Calculated properties

Task: estimate the r²SCAN+U result for Cu$_{3}$LaO$_{4}$ (Pm$\bar{3}$n).
Answer: CIELAB lightness 47, a* (CIELAB colour) -5, CIELAB b* -7 and colour coordinate C* (CIELAB) 9